1. Au15Pd2Ca2 in R-3m: r2SCAN L* (CIELAB colour) 81, a* coordinate in CIELAB color space 2, yellowness (b*) 8, CIE 1976 a,b chroma 8
2. InAg3Ca4 in R-3m: r2SCAN L* (CIELAB colour) 74, a* coordinate in CIELAB color space 18, yellowness (b*) 5, CIE 1976 a,b chroma 19
3. CuNiLaSi2 in I-4m2: r2SCAN L* (CIELAB colour) 70, a* coordinate in CIELAB color space 2, yellowness (b*) -4, CIE 1976 a,b chroma 4
4. Al5Pt3La2 in Ibam: r2SCAN L* (CIELAB colour) 74, a* coordinate in CIELAB color space 1, yellowness (b*) -1, CIE 1976 a,b chroma 1
5. MoHfN2 in Pnma: r2SCAN L* (CIELAB colour) 72, a* coordinate in CIELAB color space -2, yellowness (b*) -3, CIE 1976 a,b chroma 3
6. CuPdTaTi in P4mm: r2SCAN L* (CIELAB colour) 80, a* coordinate in CIELAB color space -1, yellowness (b*) 3, CIE 1976 a,b chroma 4
7. Ti2Cu2Zn in Cmmm: r2SCAN L* (CIELAB colour) 81, a* coordinate in CIELAB color space 0.00, yellowness (b*) 4, CIE 1976 a,b chroma 4
8. GaCuLa in P-6m2: r2SCAN L* (CIELAB colour) 75, a* coordinate in CIELAB color space 4, yellowness (b*) -1, CIE 1976 a,b chroma 4
9. YSc2Pt3 in P4/mmm: r2SCAN L* (CIELAB colour) 78, a* coordinate in CIELAB color space -5, yellowness (b*) 24, CIE 1976 a,b chroma 25
10. Rh2Mg3Y2 in C2/m: r2SCAN L* (CIELAB colour) 79, a* coordinate in CIELAB color space 1, yellowness (b*) 1, CIE 1976 a,b chroma 1
11. Ni4BP in C2/c: r2SCAN L* (CIELAB colour) 77, a* coordinate in CIELAB color space 1, yellowness (b*) 6, CIE 1976 a,b chroma 6
12. WNiIr2 in I4/mmm: r2SCAN L* (CIELAB colour) 79, a* coordinate in CIELAB color space 2, yellowness (b*) -3, CIE 1976 a,b chroma 4
13. Rh5Ca2Si4 in Fmmm: r2SCAN L* (CIELAB colour) 77, a* coordinate in CIELAB color space 1, yellowness (b*) 5, CIE 1976 a,b chroma 5
14. NiMgCa6 in R-3m: r2SCAN L* (CIELAB colour) 87, a* coordinate in CIELAB color space 2, yellowness (b*) 6, CIE 1976 a,b chroma 6
15. In8AgLi2 in P4/mmm: r2SCAN L* (CIELAB colour) 93, a* coordinate in CIELAB color space 0.00, yellowness (b*) 1, CIE 1976 a,b chroma 1
16. AgRhCa2 in Fm-3m: r2SCAN L* (CIELAB colour) 85, a* coordinate in CIELAB color space -4, yellowness (b*) 4, CIE 1976 a,b chroma 6